Simulation summary

Q: What does G0W0@r2SCAN give for Sn$_2$ZnO$_5$ (Cmcm, No. 63) (start: r²SCAN)?
A: The lowest direct QP gap from one-shot GW starting from r2SCAN is 3.57 eV and the energy difference between the lowest direct and fundamental quasiparticle gaps (G₀W₀, r²SCAN starting point) is 0.25 eV.